{"formula": "Ni3CaB", "sg": "P4mm, no. 99", "xc": "hybrid DFT (HSE06)", "lowest zone-center optical phonon frequency (negative if imaginary) [cm^-1]": 159.9}
{"formula": "InY3O", "sg": "Pm-3m, no. 221", "xc": "hybrid DFT (HSE06)", "lowest zone-center optical phonon frequency (negative if imaginary) [cm^-1]": 113.6}
{"formula": "AlN", "sg": "F-43m", "case": "+2.4% shear strain between [001] and [110]", "xc": "MEAM (force field)", "lowest zone-center optical phonon frequency (negative if imaginary) [cm^-1]": 804.2}
{"formula": "Ba2GeO4", "sg": "Fddd", "xc": "DFT (r2SCAN)", "lowest zone-center optical phonon frequency (negative if imaginary) [cm^-1]": 40.67, "average electronic part of the relative permittivity": 3.241, "static refractive index n(0) averaged over directions": 1.800, "experiment": "Ba2GeO4 (orthorhombic, Pnma): refractive index 1.83 (at 589 nm, least principal value)"}
{"formula": "LaCo3Pd2", "sg": "Cmmm", "case": "-3% uniaxial strain along [010]", "xc": "hybrid DFT (HSE06)", "remark": "doubtful: the cells may be in different spin or electronic states, so their differences needn't come from the stated change", "lowest zone-center optical phonon frequency (negative if imaginary) [cm^-1]": -205.7}
{"formula": "AlTaTi", "sg": "P63/mmc, no. 194", "xc": "DFT-PBEsol", "lowest zone-center optical phonon frequency (negative if imaginary) [cm^-1]": 117.8, "phonon-limited basal-plane resistivity at 300 K [μΩ·cm]": 31.78, "phonon-limited resistivity along the c axis at 300 K [μΩ·cm]": 22.48, "total EPC strength λ": 0.209, "electron MFP at 300 K [nm]": 8.747}
{"formula": "ZnPtC4N4", "sg": "P42/mcm, no. 132", "xc": "HISS", "lowest zone-center optical phonon frequency (negative if imaginary) [cm^-1]": 41.88}
{"formula": "Co3Si", "sg": "Pm-3m, no. 221", "case": "+1.5% (111) biaxial strain", "xc": "hybrid DFT (HSE06)", "lowest zone-center optical phonon frequency (negative if imaginary) [cm^-1]": 173.9}